crystal	space group	method	remark	result
Ta4MoWO12	C2/m, No. 12	r²SCAN+D3(BJ)-ATM	another spin order may be lower	total magnetic moment 4.02 μB per formula unit
Fe13Ti7O30	P1, No. 1	r²SCAN+U	-	magnetic moment per formula unit 12.0 μB
Mg2Si2AsP3	C2, No. 5	r²SCANh	-	magnetic moment per formula unit 0.00 μB
Bi2In3Sb4S12Cl3	C2/m	r²SCAN+rVV10	-	magnetic moment 0.00 μB per formula unit